Computed values

compound & symmetry & method & cell volume [Å³] & number of atoms in the cell \\
\hline
tetragonal CuIn$_{2}$MnRh$_{4}$ & P4/mmm, #123 & r2SCAN & 119.4 & 8 \\
beta-FeNaO$_{2}$ & - & PBE+U & 225.4 & 16 \\